Simulation summary

According to r2SCAN+U shifted to the HSE06 gap, Li$_6$FeCl$_8$ (space group I4/mmm) has a photon energy hν at the 10 per micron onset of direct absorption of 6.07 eV, an optical absorption coefficient for vertical transitions at a wavelength of 589 nm of 0.00 per μm and an ideal PCE at 0.5 μm absorber thickness (direct transitions only) of 0.0 %.

At the r2SCAN shifted to the HSE06 gap level, Li3Nd3W2O12 (space group Ia-3d) shows a photon energy hν at the 10 per micron onset of direct absorption of 5.23 eV, an optical absorption coefficient for vertical transitions at a wavelength of 589 nm of 0.00 per μm and an ideal PCE at 0.5 μm absorber thickness (direct transitions only) of 0.0 %.